We ran DFT (PBEsol) on AcScTeO6 (P312) (-2% strain applied along the [0001] axis) (remark: without LO-TO splitting) and found that its highest optical phonon frequency at Γ is 685 1/cm.
We ran evGW@r2SCAN on In3GaTe2SeS (Cm) and found that its calculated bandgap is 1.52 eV.
When Ba2GeO4 (I4/mmm) (+1% strain applied along the [001] axis) is calculated with HSE06 hybrid DFT, the wavenumber of the lowest-lying optical phonon at the Brillouin zone centre (negative if imaginary) is 101.4 1/cm.
When Ga2GeTe4 (I-42m) is calculated with r2SCAN+rVV10, the lightness in the CIE L*a*b* color space is 66, the a* coordinate in CIELAB color space is 1, the yellowness (b*) is -5 and the CIELAB chroma is 5.